Computed values

BaS<sub>3</sub> (#113) by r2SCAN and r2SCAN+rVV10 => largest linear electro-optic coefficient 0.90 pm/V, maximum n³r 11.8 pm/V, max. EO figure of merit n³r/ε<sub>r</sub> (ε<sub>r</sub> parallel to the field) 1.07 pm/V
Mg2CoIrP2 (Ibam) by r2SCAN meta-GGA => maximum spin moment within an atomic sphere 1.00 Bohr magnetons
CdCr2VO6 (R3), R3 order with 38% unlike pairs by r2SCAN meta-GGA => formation energy per atom -2.2 eV atom⁻¹
GeO<sub>4</sub>Ti (#119), -1.2% equibiaxial strain in (001) by DFT (PBEsol) (remark: doubtful) => electron effective mass m* 1.05 m0
BRh<sub>3</sub>Sc (#221) by r2SCAN meta-GGA => ħω_p 3.60 eV, square root of the mean-square Fermi velocity 3.15 ×10⁵ m/s, resistivity–mean free path product (ρλ) 12.4 ×10⁻¹⁶ Ω m²
GaGeS<sub>3</sub> (#12) by r2SCAN+rVV10 => 4s orbital population per Ga atom (occupied states) 1.1, barycentre of the filled part of the Ga 4s band referenced to the valence band edge E<sub>v</sub> -6.31 eV, 4p orbital population per Ga atom (occupied states) 1.8, 4s orbital population per Ge atom (occupied states) 1.2, barycentre of the filled part of the Ge 4s band referenced to the valence band edge E<sub>v</sub> -10.34 eV, 4p orbital population per Ge atom (occupied states) 2.2
film of WN (10-10) on tetragonal ZrO<sub>2</sub> (100), fit 4 by r2SCAN+rVV10 => minimum atom–atom distance between film and substrate 1.78 Å, interfacial dipole energy 1.16 eV
β-FeO<sub>4</sub>S by r2SCAN+U => electron effective mass m* 32.00 m0
WSe2 (P63/mmc), Ca migration by the interstitial mechanism, bulk 2H, charge +2 by HSE06 hybrid DFT (remark: r2SCAN's barrier changed by -0.26 eV from the smaller supercell to the larger, so it may not be converged in the cell's size) => 2D migration barrier in the (0 0 1) plane 1.46 eV
LaAgOS (P4/nmm), interstitial H, in the growth that favours it most by r2SCAN with HSE06 band edges (remark: The perfect crystal gains by a distortion that a defect or a carrier set off in another calculation, so it is probably unstable at 0 K, and these numbers are for the undistorted form) => formation energy with the Fermi level at midgap 1.18 eV
3R-MoTe<sub>2</sub>, V<sub>Mo</sub>, under the most favorable growth conditions for the defect by r2SCAN+rVV10 with HSE06 band edges (remark: further charges may be stable) => formation energy with the Fermi level at midgap 2.83 eV
4H-SiC channel with a Hf<sub>2</sub>Ta<sub>2</sub>O<sub>9</sub> dielectric by r2SCAN meta-GGA (remark: a learned potential made the glass) => density of the dielectric 7.559 g/cm^3, optical dielectric constant of the insulator 3.904
ordered Mn<sub>2</sub>FeGe<sub>0.5</sub>Si<sub>0.5</sub> (#115), at p = 16 GPa by DFT-LDA (remark: doubtful) => electronic DOS in a window of about ±0.2 eV centered on the Fermi energy 0.392 states/eV per atom, spin polarization near the Fermi level 71.69 %, highest spin moment of any atom 2.680 Bohr magnetons
AsCu<sub>4</sub>KS<sub>4</sub> (#4) by r2SCAN meta-GGA => C<sub>46</sub> 6.3 GPa
HK<sub>2</sub>RbTe (#123), As<sub>Te</sub>, on 1 of 8 sublattice sites by revPBE0 => theoretical E<sub>LUMO</sub> − E<sub>HOMO</sub> 2.006 eV, total spin moment per cell 1 Bohr magnetons, highest spin moment of any atom 0.328 Bohr magnetons
Ag<sub>5</sub>Zn<sub>2</sub> (#15) by r2SCAN meta-GGA => ħω_p 7.49 eV, square root of the mean-square Fermi velocity 12.1 ×10⁵ m/s, resistivity–mean free path product (ρλ) 11.2 ×10⁻¹⁶ Ω m², lowest plasma frequency ω<sub>p</sub> 6.34 eV, maximum Drude plasma frequency 8.24 eV, ρ<sub>0λ</sub> along the best axis 9.42 ×10⁻¹⁶ Ω m²
BaO<sub>3</sub>Sn<sub>2</sub> (#15) by r2SCAN meta-GGA => closest Sn–O contact distance 2.05 Å, closest Ba–O contact distance 2.64 Å
Al<sub>0.9375</sub>In<sub>0.0625</sub>N/In<sub>0.0625</sub>Al<sub>0.8125</sub>Ga<sub>0.125</sub>N on a (10−10) AlN substrate by HSE06 + spin-orbit coupling => CBO (In0.0625Al0.8125Ga0.125N relative to Al0.9375In0.0625N) -0.157 eV, theoretical E<sub>g</sub>(Al0.9375In0.0625N) 5.039 eV, theoretical E<sub>g</sub>(In<sub>0.0625</sub>Al<sub>0.8125</sub>Ga<sub>0.125</sub>N) 4.777 eV
Ba2SnS3F2 (Pnma), (111) surface, ending in 2 S over half a plane of Sn, half a plane of S and Sn, from the bulk band edges by HSE06 hybrid DFT => surface ionization potential (IP) 6.8 eV
Cl<sub>6</sub>GeSr<sub>2</sub> (#14) by r2SCAN+rVV10 => formation energy per atom -2.2 eV atom⁻¹
crystalline ScTiN<sub>2</sub>/HfO<sub>2</sub>, interfacial oxygen 7 nm⁻² by r2SCAN with HSE06 band edges (remark: a learned potential made the glass; doubtful) => p-type SBH 4.604 eV
Br<sub>6</sub>Cs<sub>2</sub>MgSr (#225) by evGW0@r2SCAN => theoretical direct band gap 6.892 eV
AsNiTi (#194) by PET-OMat-S (machine-learned potential) => atomic volume 14 Å³/atom
CuGa<sub>2</sub>NiRh<sub>4</sub> (#123) by r2SCAN meta-GGA => formation energy per atom -0.4 eV atom⁻¹